Computed values

Calculations on CuGa4 [Cmmm] with r²SCAN yield a plasma energy of 8.18 eV, a Fermi velocity vF (rms) of 11.3 ×10⁵ m/s, a ρλ of 8.61 ×10⁻¹⁶ Ω m², a minimum plasma energy ħω_p of 7.87 eV, a ħω_p (max) of 8.43 eV and a ρλ along the most favorable axis of 8.16 ×10⁻¹⁶ Ω m².